{"compound": "Ge0.14As0.23Te0.51Se0.12 glass", "method": "a learned potential", "density ρ [g/cm³]": 5.082, "number of atoms per unit volume [atoms/nm³]": 30.014, "average coordination number": 2.595}
{"compound": "WNi3P4", "space_group": "Pca2_1", "method": "r2SCAN+rVV10", "density ρ [g/cm³]": 7.81, "decomposition energy (negative if stable) [meV atom⁻¹]": 66, "cohesive energy [eV atom⁻¹]": 5.11, "Fermi-level density of states [per eV per atom]": 0.33}